1. WO2 (P42/mnm): r2SCAN+U magnetization M 0.67 μB per atom
2. ZnPdRh2O6 (Cmmm): r²SCAN magnetization M 0.17 μB per atom
3. Ta7B2 (Cmmm): r²SCAN magnetization M 0.00 μB per atom
4. Rb2Hg3ZnF12 (R-3m): r²SCAN magnetization M 0.00 μB per atom
5. Ba₄Te₂I₃ (P3̄m1, #164): r²SCAN magnetization M 0.00 μB per atom
6. Mg₂(NO₃)(OH)₃ (P2₁, #4): r2SCAN+rVV10 magnetization M 0.00 μB per atom
7. Li₃RuO₄ (P2/c, #13): r²SCAN magnetization M 0.00 μB per atom
8. Ba₃VSe₅ (I4/mcm, #140): r2SCAN+D4 (remark: the magnetic order is undecided) magnetization M 0.11 μB per atom